formula	symmetry	lab value	method	result
PdPt2Sn4	R-3m	-	PBEsol+SOC	λep 0.37; proportion of the total e-ph coupling strength λ carried by the three lowest-lying branches 36 %; superconducting Tc 0.00 K; anisotropic superconducting transition temperature 0.10 K; phonon-enhanced Sommerfeld coefficient 7.3 mJ/(K² mol of formula units); DOS at EF summed over both spin channels 0.32 per eV per atom
Al3 C4 Y5	P4/mbm	-	r2SCAN	λep 0.44; proportion of the total e-ph coupling strength λ carried by the three lowest-lying branches 6 %; superconducting Tc 0.92 K; anisotropic superconducting transition temperature 1.2 K; Tc^McMillan 1.1 K; Tc (Allen-Dynes) 1.1 K
Ge2 Ho1 Rh2	I4/mmm	-	r2SCAN	λep 0.42; proportion of the total e-ph coupling strength λ carried by the three lowest-lying branches 27 %; superconducting critical temperature Tc in the absence of 4f moments 0.43 K; anisotropic superconducting Tc neglecting 4f magnetic moments 0.73 K; McMillan Tc neglecting 4f magnetic moments 0.51 K; superconducting transition temperature from the Allen–Dynes equation without 4f moments 0.52 K
L12 Zr3Al	-	superconducting temperature = 0.73 K	r2SCAN	λep 0.45; proportion of the total e-ph coupling strength λ carried by the three lowest-lying branches 30 %; superconducting Tc 0.67 K; anisotropic superconducting transition temperature 0.71 K; Tc^McMillan 0.75 K; Tc (Allen-Dynes) 0.76 K